DFT results

According to PET-OMat-S (machine-learned potential), ErPtSb [P42/mmc] has a total energy with respect to the F-43m-ordered phase of 363.3 meV atom⁻¹. According to PET-OMat-S (machine-learned potential), NiAuCuIn [P42/mmc] has a total energy with respect to the F-43m-ordered phase of -9.958 meV atom⁻¹. According to HSE06, TiCoNiAl [P42/mmc] (remark: doubtful: it includes the strain energy of another functional's geometry) has a total energy with respect to the F-43m-ordered phase of 356.1 meV atom⁻¹.